Calculated properties

When ordered AlSe₀.₆₂₅S₀.₃₇₅ in P3m1 is calculated with PBE+D3(BJ) (remark: doubtful), the cell volume V is 373.1 Å³, the number of atoms in the cell is 16 and the volume per atom is 23.32 Å³.